1. La3LuO6 (Cm): DFT-r2SCAN (remark: doubtful: the cell and its end members may not have kept one structure) mixing enthalpy with respect to P-3m1 Lu2O3 and P-3m1 La2O3 33.22 meV per atom